With r2SCAN, we obtain for NbW3Mo4 in Pmmm a bulk modulus of 277 GPa.

Calculations on tetragonal CHN (under 4.5 GPa pressure) with r2SCAN+D3(BJ) yield a lowest optical phonon at the zone centre (negative if imaginary) of 307.1 cm⁻¹.

With r2SCAN, we obtain for Tl5IF8 in I-4 an electrons per atom (filled shells, Tl 6s) of 1.8, a band centre from the valence band top (filled shells, Tl 6s) of -2.59 eV, an electrons per atom (filled shells, Tl 6p) of 0.6, a band centre from the valence band top (filled shells, Tl 6p) of -2.85 eV, an electrons per atom (filled shells, I 5p) of 3.0 and a band centre from the valence band top (filled shells, I 5p) of -3.96 eV.

With PET-OMAD-S (machine-learned potential), we obtain for PtAgIn6 in P-6m2 an energy of formation of 0.01 eV/atom.

Calculations on MgTi36InSi16N18 in Pm with r2SCAN yield a net moment of 0.00 μB/atom.

Calculations on BaRuIrO6 in P312 (T = 600 K) with r2SCAN yield a lattice thermal conductivity of 2.6 W/(m K), an isotopically pure lattice thermal conductivity of 2.6 W/(m K), a lattice thermal conductivity in 100 nm grains of 2.3 W/(m K), a lattice thermal diffusivity of 1.0 mm²/s, an isochoric heat capacity of 2.56 MJ/(m³ K) and a heat capacity weighted anharmonic linewidth percent of frequency of 3.3.

With PBE0, we obtain for a vacancy of O next to a vacancy of O in InGaZnO4 in P2/m (an ordered alloy) (remark: v_O–v_O(+4) may not be converged) a binding energy (positive if they attract) (v_O(+2) + v_O(+2) → v_O–v_O(+4)) of -0.52 eV.

With r2SCAN, we obtain for Ti6Nb2Al in C2/m an elastic constant (C46) of -4.3 GPa.

With r2SCAN, we obtain for SrAlIO6 in P-31c a mean electron mass of 0.70 m_e.

With r2SCAN, we obtain for WNi9In2 in P4/mmm a nearest neighbours (Ni–Ni) of 2.50 Å, a nearest neighbours (W–Ni) of 2.50 Å and a nearest neighbours (Ni–In) of 2.59 Å.

Calculations on the (11-20) surface plane of AlGeO3 in P-31m (top layer 2 O, then O, from the bulk band edges) with r2SCAN yield a surface ionization energy of 8.55 eV.

Calculations on C3H10ClNO3 in P212121 with r2SCAN+rVV10 yield a field gradient Vzz (N) of 2.69 ×10²¹ V/m², a field gradient's asymmetry (N) of 0.25, a quadrupole coupling size (N) of 1.33 MHz, a highest NQR line (N) of 1.08 MHz, a field gradient Vzz (Cl) of 1.57 ×10²¹ V/m² and a field gradient's asymmetry (Cl) of 0.81.